Computed values

Calculations on orthorhombic RhTa$_2$Ti$_5$ [Fmm2] with r²SCAN yield a width of hyperbolic range of 0.00 eV and a mean interband ε2 from 800 to 2500 nm of 55.

With r2SCAN+rVV10, we obtain for rhombohedral Ba$_2$IZn$_2$ [R$\bar{3}$m] a width of hyperbolic range of 0.00 eV and a mean interband ε2 from 800 to 2500 nm of 19.

Calculations on hexagonal CoTi$_5$ [P6$_3$/mmc] with r²SCAN yield a width of hyperbolic range of 0.00 eV and a mean interband ε2 from 800 to 2500 nm of 54.

Calculations on monoclinic Sn$_5$Te$_6$ [C2/m] with r2SCAN+rVV10 yield a width of hyperbolic range of 0.00 eV and a mean interband ε2 from 800 to 2500 nm of 19.

Calculations on orthorhombic Ba$_2$Pt$_4$Zn$_5$ [Fmmm] with r²SCAN yield a width of hyperbolic range of 0.00 eV and a mean interband ε2 from 800 to 2500 nm of 39.

With r²SCAN, we obtain for monoclinic Ag$_2$Cu$_3$Ga$_8$ [P2/m] a width of hyperbolic range of 0.00 eV and a mean interband ε2 from 800 to 2500 nm of 56.

With r²SCAN, we obtain for orthorhombic Au$_4$In$_4$Mg$_3$ [Immm] a width of hyperbolic range of 0.00 eV and a mean interband ε2 from 800 to 2500 nm of 65.

Calculations on triclinic BiCdSb [P1] with r2SCAN+rVV10 yield a width of hyperbolic range of 0.00 eV and a mean interband ε2 from 800 to 2500 nm of 71.

Calculations on YPbH [P-6m2] with r²SCAN yield a width of hyperbolic range of 0.54 eV and a mean interband ε2 from 800 to 2500 nm of 3.2.

Calculations on orthorhombic GaSi$_3$Sr$_2$ [Pmm2] with r²SCAN yield a width of hyperbolic range of 0.00 eV and a mean interband ε2 from 800 to 2500 nm of 25.

Calculations on Ag2InGa2 [P63/mmc] with r²SCAN yield a width of hyperbolic range of 0.00 eV and a mean interband ε2 from 800 to 2500 nm of 39.

Calculations on tetragonal AuGa$_4$Sc$_5$ [P4/mmm] with r²SCAN yield a width of hyperbolic range of 0.00 eV and a mean interband ε2 from 800 to 2500 nm of 39.

With r²SCAN, we obtain for Zr5Ga [Cmmm] a width of hyperbolic range of 0.00 eV and a mean interband ε2 from 800 to 2500 nm of 53.

With r²SCAN, we obtain for CaLa3Rh8 [R3m] a width of hyperbolic range of 0.00 eV and a mean interband ε2 from 800 to 2500 nm of 52.

Calculations on orthorhombic Au$_3$GeLa$_2$ [Pmm2] with r²SCAN yield a width of hyperbolic range of 0.00 eV and a mean interband ε2 from 800 to 2500 nm of 31.

Calculations on hexagonal Au$_4$CaZn$_6$ [P$\bar{6}$m2] with r²SCAN yield a width of hyperbolic range of 0.00 eV and a mean interband ε2 from 800 to 2500 nm of 62.

With r²SCAN, we obtain for trigonal In$_3$NiRh$_2$ [P$\bar{3}$m1] a width of hyperbolic range of 0.00 eV and a mean interband ε2 from 800 to 2500 nm of 20.

With r²SCAN, we obtain for orthorhombic BaCu$_{10}$Y [Pmmm] a width of hyperbolic range of 0.00 eV and a mean interband ε2 from 800 to 2500 nm of 39.

Calculations on tetragonal Ir$_2$SnZn [I4/mmm] with r²SCAN yield a width of hyperbolic range of 0.00 eV and a mean interband ε2 from 800 to 2500 nm of 14.

With r²SCAN, we obtain for tetragonal ordered Hf$_{0.75}$Ti$_{0.25}$Rh [P4/mmm] a width of hyperbolic range of 0.00 eV and a mean interband ε2 from 800 to 2500 nm of 31.

With r²SCAN, we obtain for monoclinic Au$_3$Mg$_9$Y [C2/m] a width of hyperbolic range of 0.00 eV and a mean interband ε2 from 800 to 2500 nm of 46.

Calculations on triclinic IrRh$_2$Zn$_9$ [P$\bar{1}$] with r²SCAN yield a width of hyperbolic range of 0.00 eV and a mean interband ε2 from 800 to 2500 nm of 39.

With r²SCAN, we obtain for hexagonal Ni$_3$SrZn$_2$ [P6/mmm] a width of hyperbolic range of 0.00 eV and a mean interband ε2 from 800 to 2500 nm of 33.

Calculations on tetragonal Ga$_4$La$_2$NiPd$_3$ [P$\bar{4}$m2] with r²SCAN yield a width of hyperbolic range of 0.00 eV and a mean interband ε2 from 800 to 2500 nm of 42.